| Formula | Space group | Functional | Remark | Result |
|---|---|---|---|---|
| W4Ti | No. 87 | MACE-MPA-0 (machine-learned potential) | - | unit-cell volume 160.8 Å³; number of atoms in the cell 10 |
| V4CoTiHf2Ge4 | No. 38 | PBEsol | - | unit-cell volume 364.7 Å³; number of atoms in the cell 24 |
| B2 OsSi | - | r2SCAN | - | unit-cell volume (2 atoms) 25.30 Å³; volume per atom 12.65 Å³ |
| δ3-MoN | - | B3LYP | - | unit-cell volume 163.7 Å³; number of atoms in the cell 16 |
| MgSc5Ir4 | P4/mmm | r2SCAN | - | unit-cell volume 183.6 Å³; number of formula units Z 1 |
| Cd2ZnSe2Te | P3m1 | PBEsol | - | unit-cell volume (Z = 1) 168.7 Å³ |
| SnLi8Si | No. 83 | PBEsol | - | unit-cell volume 163.6 Å³; number of formula units Z 1 |
| AlGaIn2N4 | No. 8 | PBEsol | - | unit-cell volume 418.0 Å³; number of formula units Z 4 |
| AlB2P2Sb | No. 156 | SevenNet-l3i5 (machine-learned potential) | - | unit-cell volume 97.84 Å³; number of formula units Z 1 |
| scheelite ZrGeO4 | - | r2SCAN | - | unit-cell volume 251.5 Å³; number of formula units Z 4 |
| GeOCl2 | No. 33 | HSE06 | - | unit-cell volume (16 atoms) 518.1 Å³; volume per atom 32.38 Å³ |
| VSi2 | Fddd | r2SCAN | - | unit-cell volume (Z = 16) 683.3 Å³ |
| Tl2O2ClI | Pmm2 | LDA | - | unit-cell volume 136.1 Å³; number of formula units Z 1 |
| YSr3Si8 | No. 155 | r2SCAN | - | unit-cell volume (hexagonal axes, 36 atoms) 813.5 Å³; volume per atom 22.60 Å³ |
| Ba3VO6B | No. 4 | r2SCAN+U | - | unit-cell volume 371.1 Å³; number of formula units Z 2 |
| Ni2La5As | No. 15 | r2SCAN | - | unit-cell volume (Z = 8) 1780 Å³; volume per atom 27.81 Å³ |
| MoMnBa2Se6 | No. 87 | PET-OMat-S (machine-learned potential) | not the ground state | unit-cell volume (20 atoms) 527.9 Å³ |
| beta-AlAgO2 | - | r2SCAN | - | unit-cell volume 203.7 Å³; number of atoms in the cell 16 |
| ScTi2Zn6 | P6/mmm | TM | - | unit-cell volume 136.9 Å³; number of atoms in the cell 9 |
| LiNaH2 | No. 166 | r2SCAN | - | unit-cell volume (hexagonal axes) 131.9 Å³; number of atoms in the cell 12 |
| RbNaMg2Bi2 | P4mm | PBEsol | - | unit-cell volume 197.0 Å³; number of formula units Z 1 |
| InB4Ge | No. 47 | PBE | - | unit-cell volume 67.06 Å³; number of atoms in the cell 6 |
| Ca2N | No. 166 | LDA | - | unit-cell volume (hexagonal axes) 201.0 Å³; number of atoms in the cell 9 |
| MnPbTl2Cl6 | No. 2 | r2SCAN+U+rVV10 | - | unit-cell volume (10 atoms) 283.7 Å³ |
| Co4LuLaB4 | No. 123 | r2SCAN | - | unit-cell volume (Z = 1) 120.8 Å³ |
| Pd3Bi | Pmmn | r2SCAN-L | - | unit-cell volume (8 atoms) 141.7 Å³ |
| Al3GaC2O2 | Fmm2 | LDA | - | unit-cell volume 355.3 Å³; number of formula units Z 4; volume per atom 11.10 Å³ |
| SnPt2Li4Si | No. 115 | r2SCAN | - | unit-cell volume 113.0 Å³; number of atoms in the cell 8 |
| Pt8DyP2 | No. 12 | r2SCAN | - | unit-cell volume (Z = 2) 356.4 Å³ |
| In3Pd2 | No. 164 | HSE06 | - | unit-cell volume (Z = 1) 100.0 Å³ |
| Ga3Ce3Ge2O10S3 | No. 190 | rVV10 | - | unit-cell volume (42 atoms) 675.8 Å³ |
| WTi2 | No. 139 | SevenNet-0 (machine-learned potential) | - | unit-cell volume 96.70 Å³; number of atoms in the cell 6 |